{"compound": "rhombohedral Ge3Si", "space_group": "R3m", "method": "SCAN+rVV10", "cell volume V (hexagonal axes) [Å³]": 260.6, "number of atoms in the cell": 12}
{"compound": "triclinic RhSb2", "space_group": "P-1", "method": "r2SCAN+D4", "cell volume V (12 atoms) [Å³]": 276.4}
{"compound": "trigonal InGaAl2N4", "space_group": "P3m1", "method": "DFT (PBE)", "cell volume V [Å³]": 97.62, "number of atoms in the cell": 8}
{"compound": "stannite Cu2HgSiTe4", "space_group": "I-42m", "method": "DFT (PBEsol)", "cell volume V [Å³]": 437.1, "number of atoms in the cell": 16, "volume per atom [Å³]": 27.32}
{"compound": "cubic ZrS2", "space_group": "Fd-3m", "method": "hybrid DFT (HSE06)", "cell volume V (48 atoms) [Å³]": 1140}
{"compound": "ScZr2MgN", "space_group": "P4/mmm", "method": "PET-OMat-S (machine-learned potential)", "cell volume V [Å³]": 92.10, "number of formula units Z": 1}
{"compound": "tetragonal ZnScO2", "space_group": "P-4m2", "method": "DFT (r2SCAN)", "cell volume V [Å³]": 1000, "number of formula units Z": 20}
{"compound": "hexagonal Y3PtPd2In3", "space_group": "P-62m", "method": "DFT (PBEsol)", "cell volume V (Z = 1) [Å³]": 190.7, "volume per atom [Å³]": 21.19}
{"compound": "cubic Sr2P", "space_group": "Fd-3m", "method": "SevenNet-l3i5 (machine-learned potential)", "cell volume V (Z = 16) [Å³]": 1986}
{"compound": "monoclinic TlSbO2", "space_group": "C2/c", "method": "r2SCAN+rVV10", "cell volume V [Å³]": 318.2, "number of formula units Z": 4}
{"compound": "T′-Sm2CuO4", "method": "DFT (r2SCAN)", "cell volume V (Z = 2) [Å³]": 183.5}
{"compound": "hexagonal Pb3SrTa2O9", "space_group": "P6_3/m", "method": "SevenNet-0 (machine-learned potential)", "cell volume V (Z = 2) [Å³]": 496.6}